Task: estimate the r²SCAN result for the monoclinic MgZr$_4$N$_6$(111) surface (space group C2/m).
Answer: surface energy 1.4 J/m2

Task: estimate the r²SCAN result for the Ti$_2$CdC MAX phase(0001) surface.
Answer: surface energy 1.6 J/m2

Task: estimate the r2SCAN+rVV10 result for the (101) surface of Sc5SiTe5 (space group C2/m).
Answer: surface energy 0.6 J/m2

Q: What does r²SCAN give for the hexagonal Ba$_3$Ca$_4$H$_{12}$BrCl(10$\bar{1}$1) surface (space group P$\bar{6}$)?
A: The surface energy is 0.5 J/m2.